We ran PBEsol on SnSi3O8 (P2/m) (+1.5% uniaxial strain along [001]) and found that its lowest zone-centre optic mode frequency (negative when imaginary) is 172.3 1/cm, its average high-frequency dielectric constant is 3.798 and its direction-averaged n(0) is 1.949.
We ran SevenNet-0 (machine-learned potential) on SnZnO₂ (tin zinc oxide) (No. 122) and found that its lowest zone-centre optic mode frequency (negative when imaginary) is -187.2 1/cm.
We ran PBEsol on ZnSiN₂ (No. 160) and found that its lowest zone-centre optic mode frequency (negative when imaginary) is 163.4 1/cm.
When α-Mg₃Sb₂ is calculated with PBEsol, the lowest zone-centre optic mode frequency (negative when imaginary) is 73.39 1/cm.
When B6P (R-3m) is calculated with PBEsol, the lowest zone-centre optic mode frequency (negative when imaginary) is 324.1 1/cm, the average lattice thermal conductivity at 300 K is 193.3 W/(m K), the κL (⊥ c, 300 K) is 202.6 W/(m K), the lattice thermal conductivity parallel to c (300 K) is 174.7 W/(m K) and the direction-averaged lattice contribution to the thermal conductivity at 300 K with every element isotopically pure is 216.8 W/(m K). As measured, it has a thermal conductivity of 0.38 W/(cm K), or 38 W/(m K) (rhombohedral), a thermal conductivity of 38 W/(m K) (boron carbide type, polycrystal, 300 K) and a thermal conductivity of 0.38 W/(cm K) (polycrystal, 298 K, impure oligocrystalline sample).
We ran PBEsol on MgS (magnesium sulfide) (No. 186) and found that its lowest zone-centre optic mode frequency (negative when imaginary) is 59.65 1/cm, its average lattice thermal conductivity at 300 K is 23.21 W/(m K), its κL (⊥ c, 300 K) is 24.24 W/(m K), its lattice thermal conductivity parallel to c (300 K) is 21.15 W/(m K) and its direction-averaged lattice contribution to the thermal conductivity at 300 K with every element isotopically pure is 24.13 W/(m K).
When BeCdSSe (P3m1) is calculated with PBEsol+D3(BJ), the lowest zone-centre optic mode frequency (negative when imaginary) is 67.13 1/cm.
When TaRu₂Co₃ intermetallic (No. 156) is calculated with MACE-MPA-0 (machine-learned potential), the lowest zone-centre optic mode frequency (negative when imaginary) is 49.85 1/cm.
We ran PET-MAD-S 1.6 (machine-learned potential) on SrMgSi (strontium magnesium silicide) (No. 187) and found that its lowest zone-centre optic mode frequency (negative when imaginary) is 117.5 1/cm.
We ran PBE+D3(BJ) on CdCl2-type CdBr₂ (No. 166) (at a pressure of 2 GPa) and found that its lowest zone-centre optic mode frequency (negative when imaginary) is 84.71 1/cm, its average lattice thermal conductivity at 300 K is 2.262 W/(m K), its κL (⊥ c, 300 K) is 2.641 W/(m K) and its direction-averaged lattice contribution to the thermal conductivity at 300 K with every element isotopically pure is 2.272 W/(m K).
We ran PET-OMat-S (machine-learned potential) on TaRhAl2 (P4/mmm) (on the lattice of TaRhCo2) and found that its lowest zone-centre optic mode frequency (negative when imaginary) is 175.2 1/cm.
We ran MEAM (force field) on AlN (Fm-3m) (+1.6% biaxial strain in the (111) plane) and found that its lowest zone-centre optic mode frequency (negative when imaginary) is 389.9 1/cm.